crystal  symmetry  functional  remark  result
Nb$_{6}$PdHg  Pm$\bar{3}$, #200  LDA  -  magnetic moment per formula unit 0.00 μB
VRuCoNi  Pmmm  r2SCAN  doubtful; another spin order may be lower  total spin moment 1.47 μB per formula unit
half-Heusler URhSb  -  PBE  -  total spin moment 2.00 μB/formula unit
BaCoGaN$_{2}$  P1, #1  r2SCAN  -  net moment 0.01 μB per formula unit
Co$_{47}$Si$_{23}$BH  Pm, #6  r2SCAN  -  total magnetic moment 35.94 μB/formula unit
ZnIrF$_{6}$  R$\bar{3}$, #148  PBEsol  -  magnetic moment per formula unit 1.00 μB
CaPdCl$_{6}$  R$\bar{3}$, #148  r²SCAN+rVV10  -  net moment per formula unit 0.00 μB
CrGa$_{2}$S$_{4}$  P$\bar{3}$m1, #164  rVV10  another spin order may be lower  magnetic moment 3.39 μB per formula unit